Computed values

Calculations on BaAsSe2 [C2] with r2SCAN with spin–orbit coupling yield an intrinsic S(900 K) along the σ_max axis of -374 μV K⁻¹, a thermopower S at 900 K (undoped, direction of second-highest electrical conductivity) of -688 μV K⁻¹ and a thermoelectric power of the undoped crystal along its least conducting principal axis at 900 K of -142 μV K⁻¹.

With r²SCAN, we obtain for PbSnSi4CGe5 [R3, #146] a volume per atom of 21.4 Å³/atom.

With r2SCAN+rVV10, we obtain for Ta-Ti-Zr-O glass (cation ratio Ta:Ti:Zr = 39:33:28) (remark: a learned potential made the glass) a harmonic specific heat at 500 K of 0.478 J g⁻¹ K⁻¹ and a harmonic specific heat at 600 K of 0.495 J g⁻¹ K⁻¹.

With r²SCAN, we obtain for Nb5Si3 [P63/mcm, #193] a calculated energy gap of 0.00 eV. Experimentally, Nb5Si3 (I4/mcm) has a band gap of 0 eV (metallic, no gap).

With r²SCAN, we obtain for Nb2Ir2GaBi [I-42d] a per-atom electron population of the occupied Ga(4p) states of 2.4, a mean energy of the filled gallium 4p states measured from the valence band edge of -2.41 eV, a per-atom electron population of the occupied Bi(6s) states of 1.6, a mean energy of the filled bismuth 6s states measured from the valence band edge of -11.83 eV, a per-atom electron population of the occupied Bi(6p) states of 3.4 and a mean energy of the filled bismuth 6p states measured from the valence band edge of -3.70 eV.

With PBEsol+DMFT, we obtain for half-Heusler NiErSb [F-43m, #216] a largest persistent d-electron local moment in the paramagnet of 0.000 Bohr magnetons and a largest equal-time local magnetic moment of any d shell of 0.952 Bohr magnetons.

With r2SCAN with HSE06 band edges, we obtain for the Si_Ga defect in rhombohedral GaLaO3 (in the growth that favours it most) (remark: further charges may be stable) an E_f(q = +1, E_F = E_VBM) of -2.30 eV.

Calculations on NiCuSe2 [P-1, #2] with r²SCAN yield a volume-specific absorption cross-section σ_abs/V of a small sphere in H₂O (400–700 nm) of 26 μm²/μm³ and a volume-specific absorption cross-section σ_abs/V of a small sphere in H₂O (700–1350 nm) of 7.3 μm²/μm³.

Calculations on C12H30IN6NaO6 [R-3, #148] with r2SCAN+rVV10 yield an elastic tensor component C11 of 38.0 GPa, an elastic tensor component C12 of 16.0 GPa, an elastic tensor component C13 of 3.7 GPa, an elastic tensor component C33 of 30.0 GPa, an elastic tensor component C44 of 3.4 GPa and an elastic tensor component C14 of 0.2 GPa.

With r2SCAN+rVV10, we obtain for face-centered cubic Au (110) on cubic ZnSe (110) (remark: this method failed a lab check: work of separation) a work of separation W_sep of 0.877 J/m².

With r²SCAN, we obtain for CoFeB2 [Pmc21, #26] an average Bader charge of Fe of 0.52 e, an average Bader charge of Co of 0.24 e and an average Bader charge of B of -0.38 e.

Calculations on Nb3N [C2/m] with r²SCAN yield a net magnetic moment μ of 0.00 μ_B/atom.

Calculations on InAu2Pd5 [I4/mmm, #139] with r²SCAN yield an average interband dielectric loss factor ε″ over the 800–2500 nm band of 54.

Calculations on GaInZnSeS3 [P1, #1] with r²SCAN yield an elastic tensor component C44 of 36.0 GPa, an elastic tensor component C55 of 35.5 GPa, an elastic tensor component C66 of 32.0 GPa, an elastic tensor component C14 of -0.1 GPa, an elastic tensor component C15 of -2.9 GPa and an elastic tensor component C16 of 1.4 GPa.

Calculations on B-type Gd2O3 with r2SCAN shifted to the HSE06 gap yield a n_∞ of 2.02, an ε_∞ of 4.08, an index of refraction n for 589 nm light of 2.05, a Δn (long-wavelength limit) of 0.040, an optical anisotropy Δn (589 nm) of 0.042 and an Abbe no. of 42. Experiment gives it a refractive index of 2.04 (B-type, at 589 nm, only one index listed). Experiment gives Gd2O3 (Ia-3) an electronic permittivity of 4.4 (square of refractive index).

Calculations on Pd4EuLaP4 [P4/mmm, #123] with r²SCAN yield an E_F-referenced center of mass of the occupied Eu 4f partial DOS of -0.40 eV, a per-atom electron population of the occupied Pd(4d) states of 9.2, an E_F-referenced center of mass of the occupied Pd 4d partial DOS of -3.55 eV, a per-atom electron population of the occupied P(3p) states of 3.5 and an E_F-referenced center of mass of the occupied P 3p partial DOS of -4.56 eV.